DFT results

Formula, Space group, Functional, V/N [A^3/atom]
BaS32Sc31, No. 99, r²SCAN, 18.1